DFT results

Formula	Symmetry	Case	Theory	Cell volume per atom [Å³/atom]
ordered Ga0.5Al0.5P	P-4m2, no. 115	+2.4% biaxial strain in the (110) plane	PET-OMAD-S (machine-learned potential)	21
CaSn6Te2	P-3m1	-	PBEsol	30